crystal; space group; functional; shear modulus [GPa]; Young's modulus (Y) [GPa]; Poisson ratio; density [g/cm3]; bulk modulus under hydrostatic loading [GPa]; universal anisotropy index A^U
CaLa2Cu6; P6/mmm; r2SCAN; 16.4; 45.5; 0.39; 6.36; 64.1; 0.28